First-principles data

Crystal	Functional	Remark	n-type barrier height [eV]	p-type barrier height [eV]	lab value
Pm-3m TmMg(110) on top of C222_1 BaNb2O6(010)	r2SCAN+rVV10 with HSE06 band edges	this method failed a lab check: a barrier's change between two metals on one substrate; 4f levels left out	0.27	4.07	-
Fm-3m Cu(110) on top of F-43m CdS(110)	r2SCAN+rVV10 with HSE06 band edges	this method failed a lab check: a barrier's change between two metals on one substrate	0.29	1.82	Cu on CdS: Schottky barrier for electrons 0.5 eV (300 K, n-type; average where reported values spread)
CdS(10-10)/CaSi interface	r2SCAN with HSE06 band edges	this method failed a lab check: a barrier's change between two contacts on one III–V crystal; this method failed a lab check: a barrier's change between two nitrides or other such compounds on Si or Ge	-0.16	2.33	-
P-6m2 MoP(10-11) on P63/mmc Al5C3N(0001)	r2SCAN+rVV10 with HSE06 band edges	this method failed a lab check: a barrier's change between two metals on one substrate	0.701	1.60	-